Computed values

ZnV2Te2O10 (P-1) by r²SCAN -> vibrational Helmholtz energy A_vib at 50 K 70 meV per atom, vibrational Helmholtz energy A_vib at 100 K 68 meV per atom, vibrational Helmholtz energy A_vib at 200 K 59 meV per atom, vibrational Helmholtz energy A_vib at 298 K 42 meV per atom, vibrational Helmholtz energy A_vib at 600 K -44 meV per atom, vibrational Helmholtz energy A_vib at 1000 K -212 meV per atom
TiPt2.25Ir0.75 (Pm-3m), chemically disordered alloy by r²SCAN -> alloy formation energy relative to the end members -5.6 meV per atom, Ω (regular solution model) -0.040 eV per shared site, crystal density 17.67 g/cm^3, volume expansion relative to Vegard's rule -0.3 %
Fe2Pt3Ni3 (Pmmm), neutral H in an interstitial position, 32 atoms/cell by r²SCAN -> average DOS within approximately ±0.4 eV of the Fermi level 0.629 states/eV per atom, spin polarization near E_F -60.43 %, total magnetization of the cell 41.07 Bohr magnetons, maximum local spin moment 3.433 Bohr magnetons
Ba2PtAu3Sn4 (P-4m2) by r²SCAN -> Bader partial charge averaged over Ba sites 1.33 e, Bader partial charge averaged over Pt sites -1.06 e, Bader partial charge averaged over Au sites -1.00 e, Bader partial charge averaged over Sn sites 0.36 e
ZrWSi (Pnma) by HISS -> volume per atom 16.6 A^3/atom
Ga4NP3 (P3m1), 6 GPa by sX-LDA -> computed band gap 0.00 eV
MnAl4As4Se (R3m) by HSE06 -> volume per atom 23.4 A^3/atom
ZrNi2Rh (P4/mmm) by r2SCAN+SOC -> Ni orbital moment for magnetization along the c axis 0.023 Bohr magnetons, Rh orbital moment for magnetization along the c axis 0.010 Bohr magnetons, orbital magnetic moment of nickel with spins along the a axis 0.021 Bohr magnetons
SiP (R3m), sheet, 4 layers by HSE12 (remark: doubtful) -> conduction band minimum below the vacuum level 4.27 eV
Cd2SiS4 (Pnma) by r2SCAN+rVV10 -> volume per atom 21.8 A^3/atom
IrBiSe (P213) by r²SCAN -> volume per atom 21.3 A^3/atom
Li6NBr3 (Ibca) by r2SCAN shifted to the HSE06 gap -> refractive index n along [100] at λ = 589 nm 1.87, refractive index at 589 nm for light polarized along b 1.86, index of refraction along c at a wavelength of 589 nm 1.84
CaCu4Al8 (I4/mmm) by r²SCAN (remark: metallic, and in good metals electrons carry most of the heat) -> κ_el at 300 K from the Wiedemann–Franz relation 72 W/m-K, Pugh ratio (K/G) 1.42, v_l 6.88 km/s, S-wave velocity V_S 4.15 km/s, average sound speed v_avg 4.59 km/s, Debye temperature 552 K, lower limit of lattice thermal conductivity 1.4 W/m-K
MnSc2CrO6 (P21/c) by r2SCAN+U -> Mn phonon band center 284 1/cm, Sc phonon band center 272 1/cm, Cr phonon band center 321 1/cm, O phonon band center 448 1/cm
BaSb (P-62m) by r2SCAN+rVV10 shifted to the HSE06 gap -> ordinary-ray index of refraction at a wavelength of 589 nm 2.89, index of refraction along c at a wavelength of 589 nm 5.34
double perovskite Ba2MnMoO6 by r2SCAN+U -> VB1–VB2 splitting in the spin channel of the VBM 0.04 eV
RbMnF3(111) deposited on Cu2CdSiS4(110) by r2SCAN+rVV10 with HSE06 band edges -> valence band discontinuity ΔE_v (positive if higher in the film) -1.64 eV, conduction band discontinuity ΔE_c (positive if higher in the film) 1.49 eV
AlSiSe3 (P-31m) by r2SCAN+rVV10 -> root-mean-square displacement of aluminum along the c axis at 298 K 0.136 angstrom, u_rms of Al perpendicular to c at 298 K 0.093 angstrom, root-mean-square displacement of silicon along the c axis at 298 K 0.120 angstrom, u_rms of Si perpendicular to c at 298 K 0.083 angstrom, root-mean-square displacement of selenium along the c axis at 298 K 0.122 angstrom, u_rms of Se perpendicular to c at 298 K 0.088 angstrom
amorphous Sc2O3, interstitial Li, mean over sites, Fermi level at the valence band's top, against bcc Li by r²SCAN (remark: the same calculation in HSE06 failed its lab check; a learned potential made the glass) -> formation energy in charge state +1 -3.45 eV, formation energy in charge state 0 0.59 eV
BaPtSb (P-6m2) by PBEsol+SOC -> maximum phonon energy 23 meV
YbFe2Ge2 (I4/mmm), FM spin arrangement by PBEsol+SOC (remark: 4f moments left out) -> magnetization M 0.70 μB/atom
SrZnIn2 (Cmcm) by r²SCAN -> real part of the relative permittivity at 633 nm -1.2, imaginary part of the dielectric function at 633 nm 31
Ca3Ga2O6 (I4/mmm), hole-type charge carriers by HSE06+SOC -> maximum power factor per unit relaxation time (PF/τ) for Seebeck magnitudes ≥ 100 μV/K at 300 K 5.8 ×10¹⁰ W/(m K² s)
K3CeAc2S6 (C2/m) by r2SCAN+rVV10 -> formation energy per atom -2.17 eV per atom